Calculated properties

* Cs3TiBr6 (C2/c): r2SCAN+U+rVV10 electron density-of-states effective mass 12 m_e, 300 K effective density of conduction-band states N<sub>C</sub> 1e+21 cm^-3, energy separation to the next conduction band of the same spin 0.00 eV, absolute energy difference between the majority- and minority-spin conduction band edges 0.65 eV, valence-band hole effective mass 17 m_e, valence-band density-of-states effective mass 5.5 m_e
* C12H10Cl2N6S2Zn (C2/c): r2SCAN+rVV10 electron density-of-states effective mass 4.6 m_e, 300 K effective density of conduction-band states N<sub>C</sub> 2.4e+20 cm^-3, energy separation to the next conduction band 0.00 eV, valence-band hole effective mass 4.0 m_e, valence-band density-of-states effective mass 5.6 m_e, VB effective density of states at 300 K 3.3e+20 cm^-3
* RaMnSbF (P4/nmm): r2SCAN+rVV10 electron density-of-states effective mass 3.6 m_e, 300 K effective density of conduction-band states N<sub>C</sub> 1.7e+20 cm^-3, energy separation to the next conduction band of the same spin 0.00 eV, valence-band hole effective mass 0.58 m_e, valence-band density-of-states effective mass 3.0 m_e, VB effective density of states at 300 K 1.3e+20 cm^-3
* NaLi2IrCl6 (R3): r2SCAN electron density-of-states effective mass 12 m_e, 300 K effective density of conduction-band states N<sub>C</sub> 1e+21 cm^-3, energy separation to the next conduction band 0.03 eV, valence-band hole effective mass 3.2 m_e, valence-band density-of-states effective mass 11 m_e, VB effective density of states at 300 K 9.3e+20 cm^-3
* Cu8 Fe2 O21 P4 (C2, #5): r2SCAN+U electron density-of-states effective mass 10 m_e, 300 K effective density of conduction-band states N<sub>C</sub> 8e+20 cm^-3, energy separation to the next conduction band of the same spin 0.00 eV, valence-band hole effective mass 33 m_e, valence-band density-of-states effective mass 14 m_e, VB effective density of states at 300 K 1.3e+21 cm^-3
* As2 Cs1 P1 Rb1 (Fmmm, #69): r2SCAN+rVV10 electron density-of-states effective mass 1.0 m_e, 300 K effective density of conduction-band states N<sub>C</sub> 2.7e+19 cm^-3, energy separation to the next conduction band 0.22 eV, valence-band hole effective mass 0.67 m_e, valence-band density-of-states effective mass 0.67 m_e, VB effective density of states at 300 K 1.4e+19 cm^-3
* Br2 Cs5 H3 (C2/m, #12): r2SCAN+rVV10 electron density-of-states effective mass 2.7 m_e, 300 K effective density of conduction-band states N<sub>C</sub> 1.1e+20 cm^-3, energy separation to the next conduction band 0.09 eV, valence-band hole effective mass 6.1 m_e, valence-band density-of-states effective mass 6.8 m_e, VB effective density of states at 300 K 4.4e+20 cm^-3
* Cl6 Cs1 Tl2 U1 (R3, #146): r2SCAN+U electron density-of-states effective mass 2.9 m_e, 300 K effective density of conduction-band states N<sub>C</sub> 1.3e+20 cm^-3, energy separation to the next conduction band of the same spin 0.09 eV, absolute energy difference between the majority- and minority-spin conduction band edges 0.04 eV, valence-band density-of-states effective mass 24 m_e, VB effective density of states at 300 K 2.9e+21 cm^-3
* Cs2Y2USe6 (C2/m): r2SCAN+rVV10 electron density-of-states effective mass 8.5 m_e, 300 K effective density of conduction-band states N<sub>C</sub> 6.2e+20 cm^-3, energy separation to the next conduction band of the same spin 0.01 eV, valence-band hole effective mass 9.5 m_e, valence-band density-of-states effective mass 8.3 m_e, VB effective density of states at 300 K 6e+20 cm^-3
* dicesium pentasulfide (P2<sub>1</sub>2<sub>1</sub>2<sub>1</sub>, #19): r2SCAN+rVV10 electron density-of-states effective mass 2.2 m_e, 300 K effective density of conduction-band states N<sub>C</sub> 8.1e+19 cm^-3, energy separation to the next conduction band 0.00 eV, valence-band hole effective mass 6.7 m_e, valence-band density-of-states effective mass 6.1 m_e, VB effective density of states at 300 K 3.8e+20 cm^-3
* Cu1 Ge2 K4 O7 (P-1, #2): r2SCAN electron density-of-states effective mass 21 m_e, 300 K effective density of conduction-band states N<sub>C</sub> 2.4e+21 cm^-3, energy separation to the next conduction band of the same spin 0.92 eV, valence-band density-of-states effective mass 19 m_e, VB effective density of states at 300 K 2e+21 cm^-3, splitting between the top valence band and the next same-spin band 0.80 eV
* ordered NaSe<sub>0.75</sub>S<sub>0.25</sub> (P3m1, #156): r2SCAN electron density-of-states effective mass 0.41 m_e, 300 K effective density of conduction-band states N<sub>C</sub> 6.6e+18 cm^-3, energy separation to the next conduction band 1.52 eV, valence-band hole effective mass 1.9 m_e, valence-band density-of-states effective mass 4.2 m_e, VB effective density of states at 300 K 2.2e+20 cm^-3
* RbTlHfS3 (P21/m): r2SCAN+rVV10 electron density-of-states effective mass 2.2 m_e, 300 K effective density of conduction-band states N<sub>C</sub> 8.4e+19 cm^-3, energy separation to the next conduction band 0.17 eV, valence-band hole effective mass 0.69 m_e, valence-band density-of-states effective mass 1.8 m_e, VB effective density of states at 300 K 6e+19 cm^-3
* Co1 F6 Pt1 (R-3, #148): r2SCAN+U electron density-of-states effective mass 7.1 m_e, 300 K effective density of conduction-band states N<sub>C</sub> 4.7e+20 cm^-3, energy separation to the next conduction band of the same spin 0.14 eV, absolute energy difference between the majority- and minority-spin conduction band edges 0.03 eV, valence-band hole effective mass 10 m_e, valence-band density-of-states effective mass 19 m_e
* Y3Ag3TeS8 (R-3m): r2SCAN electron density-of-states effective mass 0.92 m_e, 300 K effective density of conduction-band states N<sub>C</sub> 2.2e+19 cm^-3, energy separation to the next conduction band 0.77 eV, valence-band hole effective mass 0.62 m_e, valence-band density-of-states effective mass 1.6 m_e, VB effective density of states at 300 K 5e+19 cm^-3
* Ca1 F8 Li1 Pa1 (I-4, #82): r2SCAN electron density-of-states effective mass 45 m_e, 300 K effective density of conduction-band states N<sub>C</sub> 7.6e+21 cm^-3, energy separation to the next conduction band 0.04 eV, valence-band hole effective mass 12 m_e, valence-band density-of-states effective mass 23 m_e, VB effective density of states at 300 K 2.8e+21 cm^-3
* barium monoferrite (P6<sub>3</sub>22, #182): r2SCAN+U electron density-of-states effective mass 6.2 m_e, 300 K effective density of conduction-band states N<sub>C</sub> 3.9e+20 cm^-3, energy separation to the next conduction band of the same spin 0.00 eV, valence-band hole effective mass 5.0 m_e, valence-band density-of-states effective mass 11 m_e, VB effective density of states at 300 K 9.1e+20 cm^-3
* Cs2 K1 Np1 O5 (Immm, #71): r2SCAN electron density-of-states effective mass 41 m_e, 300 K effective density of conduction-band states N<sub>C</sub> 6.7e+21 cm^-3, energy separation to the next conduction band 0.62 eV, valence-band hole effective mass 3.1 m_e, valence-band density-of-states effective mass 4.9 m_e, VB effective density of states at 300 K 2.7e+20 cm^-3
* In1 Mg1 O4 Rh1 (P4<sub>1</sub>22, #91): r2SCAN electron density-of-states effective mass 1.5 m_e, 300 K effective density of conduction-band states N<sub>C</sub> 4.8e+19 cm^-3, energy separation to the next conduction band 0.00 eV, valence-band hole effective mass 3.1 m_e, valence-band density-of-states effective mass 3.0 m_e, VB effective density of states at 300 K 1.3e+20 cm^-3
* K2Y2HfSe6 (C2/m): r2SCAN+rVV10 electron density-of-states effective mass 0.99 m_e, 300 K effective density of conduction-band states N<sub>C</sub> 2.5e+19 cm^-3, energy separation to the next conduction band 0.34 eV, valence-band hole effective mass 0.66 m_e, valence-band density-of-states effective mass 1.3 m_e, VB effective density of states at 300 K 3.7e+19 cm^-3
* As4 Fe1 (C2/m, #12): r2SCAN electron density-of-states effective mass 0.40 m_e, 300 K effective density of conduction-band states N<sub>C</sub> 6.4e+18 cm^-3, energy separation to the next conduction band 0.48 eV, valence-band hole effective mass 0.24 m_e, valence-band density-of-states effective mass 0.77 m_e, VB effective density of states at 300 K 1.7e+19 cm^-3
* Ca1 Mg1 O6 Ti2 (C2/c, #15): r2SCAN electron density-of-states effective mass 19 m_e, 300 K effective density of conduction-band states N<sub>C</sub> 2e+21 cm^-3, energy separation to the next conduction band 0.00 eV, valence-band hole effective mass 4.2 m_e, valence-band density-of-states effective mass 6.8 m_e, VB effective density of states at 300 K 4.5e+20 cm^-3
* Cs4IrO5 (I4): r2SCAN electron density-of-states effective mass 3.6 m_e, 300 K effective density of conduction-band states N<sub>C</sub> 1.7e+20 cm^-3, energy separation to the next conduction band of the same spin 0.03 eV, valence-band hole effective mass 31 m_e, valence-band density-of-states effective mass 18 m_e, VB effective density of states at 300 K 2e+21 cm^-3
* Na4PuO5 (I4/m): r2SCAN electron density-of-states effective mass 14 m_e, 300 K effective density of conduction-band states N<sub>C</sub> 1.4e+21 cm^-3, energy separation to the next conduction band of the same spin 0.13 eV, valence-band density-of-states effective mass 29 m_e, VB effective density of states at 300 K 3.8e+21 cm^-3, splitting between the top valence band and the next same-spin band 0.75 eV
* Br6 Cd1 Ce1 K1 (P-31c, #163): r2SCAN+U electron density-of-states effective mass 28 m_e, 300 K effective density of conduction-band states N<sub>C</sub> 3.8e+21 cm^-3, energy separation to the next conduction band of the same spin 0.00 eV, absolute energy difference between the majority- and minority-spin conduction band edges 0.57 eV, valence-band density-of-states effective mass 23 m_e, VB effective density of states at 300 K 2.9e+21 cm^-3
* Ag1 O12 P3 Sn2 (R-3c, #167): r2SCAN electron density-of-states effective mass 0.42 m_e, 300 K effective density of conduction-band states N<sub>C</sub> 6.8e+18 cm^-3, energy separation to the next conduction band 0.95 eV, valence-band hole effective mass 5.9 m_e, valence-band density-of-states effective mass 10 m_e, VB effective density of states at 300 K 8.4e+20 cm^-3
* Cu2 S2 Se1 Zr1 (C2/m, #12): r2SCAN electron density-of-states effective mass 1.1 m_e, 300 K effective density of conduction-band states N<sub>C</sub> 3e+19 cm^-3, energy separation to the next conduction band 0.61 eV, valence-band hole effective mass 0.94 m_e, valence-band density-of-states effective mass 1.4 m_e, VB effective density of states at 300 K 4.1e+19 cm^-3
* N1 O3 Sr2 Ta1 (Cmcm, #63): r2SCAN electron density-of-states effective mass 1.2 m_e, 300 K effective density of conduction-band states N<sub>C</sub> 3.2e+19 cm^-3, energy separation to the next conduction band 1.11 eV, valence-band hole effective mass 0.53 m_e, valence-band density-of-states effective mass 1.8 m_e, VB effective density of states at 300 K 6.2e+19 cm^-3
* Bi1 Cd1 Cl1 O2 (P2<sub>1</sub>/m, #11): r2SCAN+rVV10 electron density-of-states effective mass 0.72 m_e, 300 K effective density of conduction-band states N<sub>C</sub> 1.5e+19 cm^-3, energy separation to the next conduction band 0.81 eV, valence-band hole effective mass 2.7 m_e, valence-band density-of-states effective mass 3.7 m_e, VB effective density of states at 300 K 1.8e+20 cm^-3
* tetrafluorobenzene (C2/c, #15): r2SCAN+rVV10 electron density-of-states effective mass 4.8 m_e, 300 K effective density of conduction-band states N<sub>C</sub> 2.7e+20 cm^-3, energy separation to the next conduction band 0.20 eV, valence-band hole effective mass 3.5 m_e, valence-band density-of-states effective mass 11 m_e, VB effective density of states at 300 K 9.1e+20 cm^-3
* Br6 Li1 Rb2 U1 (Fm-3m, #225): r2SCAN+U electron density-of-states effective mass 1.4 m_e, 300 K effective density of conduction-band states N<sub>C</sub> 4.3e+19 cm^-3, energy separation to the next conduction band of the same spin 0.01 eV, absolute energy difference between the majority- and minority-spin conduction band edges 0.04 eV, valence-band hole effective mass 41 m_e, valence-band density-of-states effective mass 15 m_e
* Cl6 Cr1 In2 Sn1 (P-1, #2): r2SCAN+U+rVV10 electron density-of-states effective mass 4.7 m_e, 300 K effective density of conduction-band states N<sub>C</sub> 2.5e+20 cm^-3, energy separation to the next conduction band of the same spin 0.92 eV, valence-band hole effective mass 2.2 m_e, valence-band density-of-states effective mass 2.5 m_e, VB effective density of states at 300 K 1e+20 cm^-3